{"compound": "Ag4Ge2HgS7", "space_group": "Cc", "method": "HSE06 + spin-orbit coupling", "undoped thermopower S at 900 K with relaxation time inversely proportional to the DOS [uV/K]": -875}
{"compound": "Ag2Sc2TiS6", "space_group": "P-31m", "method": "HSE06 + spin-orbit coupling", "undoped thermopower S at 600 K with relaxation time inversely proportional to the DOS [uV/K]": 826, "undoped thermopower S at 900 K with relaxation time inversely proportional to the DOS [uV/K]": 543}
{"compound": "chalcopyrite As2SiZn", "space_group": "I-42d", "method": "HSE06 + spin-orbit coupling", "undoped thermopower S at 900 K with relaxation time inversely proportional to the DOS [uV/K]": 114}
{"compound": "Hg3S2Se", "space_group": "Cmc2_1", "method": "r²SCAN + spin-orbit coupling", "remark": "The undoped crystal's own electrons and holes change the coefficient by 10 μV/K or more up to 10¹⁹ per cm³ at 300 K, up to 10²⁰ at 600 K and up to 10²⁰ at 900 K, and the second set's often at heavier doping and lower temperature too. Those values, of which some even have their sign reversed, hang on the gap, and on giving electrons and holes the same relaxation time. r2SCAN can close a real gap. HSE06 gives these bands a gap of 0.23 eV", "undoped thermopower S at 300 K with relaxation time inversely proportional to the DOS [uV/K]": -47, "undoped thermopower S at 600 K with relaxation time inversely proportional to the DOS [uV/K]": -37, "undoped thermopower S at 900 K with relaxation time inversely proportional to the DOS [uV/K]": -34}
{"compound": "AsSSi", "space_group": "P-1", "method": "r²SCAN + spin-orbit coupling", "undoped thermopower S at 900 K with relaxation time inversely proportional to the DOS [uV/K]": -179}
{"compound": "AsOSbSr4", "space_group": "I4mm", "method": "HSE06 + spin-orbit coupling", "undoped thermopower S at 900 K with relaxation time inversely proportional to the DOS [uV/K]": -740}
{"compound": "BiCa4OSb", "space_group": "I4mm", "method": "HSE06 + spin-orbit coupling", "undoped thermopower S at 600 K with relaxation time inversely proportional to the DOS [uV/K]": -266, "undoped thermopower S at 900 K with relaxation time inversely proportional to the DOS [uV/K]": -214}
{"compound": "Ca2GaGeN", "space_group": "P21/m", "method": "HSE06 + spin-orbit coupling", "undoped thermopower S at 300 K with relaxation time inversely proportional to the DOS [uV/K]": 695, "undoped thermopower S at 600 K with relaxation time inversely proportional to the DOS [uV/K]": 373, "undoped thermopower S at 900 K with relaxation time inversely proportional to the DOS [uV/K]": 266}
{"compound": "GaInN2", "space_group": "I-42d", "method": "r²SCAN + spin-orbit coupling", "remark": "The undoped crystal's own electrons and holes change the coefficient by 10 μV/K or more up to 10¹⁹ per cm³ at 900 K, and the second set's often at heavier doping and lower temperature too. Those values hang on the gap, and on giving electrons and holes the same relaxation time. r2SCAN usually makes a gap too narrow. HSE06 gives these bands a gap of 1.50 eV", "undoped thermopower S at 600 K with relaxation time inversely proportional to the DOS [uV/K]": -596, "undoped thermopower S at 900 K with relaxation time inversely proportional to the DOS [uV/K]": -373}
{"compound": "CaSnZn", "space_group": "P6_3mc", "method": "r²SCAN + spin-orbit coupling", "remark": "The undoped crystal's own electrons and holes change the coefficient by 10 μV/K or more up to 10²⁰ per cm³ at 300 K, up to 10²⁰ at 600 K and up to 10²⁰ at 900 K, and the second set's often at heavier doping and lower temperature too. Those values, of which some even have their sign reversed, hang on the overlap, and on giving electrons and holes the same relaxation time. r2SCAN can close a real gap", "undoped thermopower S at 300 K with relaxation time inversely proportional to the DOS [uV/K]": -2, "undoped thermopower S at 600 K with relaxation time inversely proportional to the DOS [uV/K]": 6, "undoped thermopower S at 900 K with relaxation time inversely proportional to the DOS [uV/K]": 13}
{"compound": "HgTe2Zn", "space_group": "Pmn2_1", "method": "HSE06 + spin-orbit coupling", "undoped thermopower S at 600 K with relaxation time inversely proportional to the DOS [uV/K]": -612, "undoped thermopower S at 900 K with relaxation time inversely proportional to the DOS [uV/K]": -410}
{"compound": "Cd2HgO3", "space_group": "R-3m", "method": "r²SCAN + spin-orbit coupling", "remark": "The undoped crystal's own electrons and holes change the coefficient by 10 μV/K or more up to 10¹⁹ per cm³ at 600 K and up to 10²⁰ at 900 K, and the second set's often at heavier doping and lower temperature too. Those values, of which some even have their sign reversed, hang on the gap, and on giving electrons and holes the same relaxation time. r2SCAN usually makes a gap too narrow. HSE06 gives these bands a gap of 1.35 eV", "undoped thermopower S at 300 K with relaxation time inversely proportional to the DOS [uV/K]": -709, "undoped thermopower S at 600 K with relaxation time inversely proportional to the DOS [uV/K]": -330, "undoped thermopower S at 900 K with relaxation time inversely proportional to the DOS [uV/K]": -213}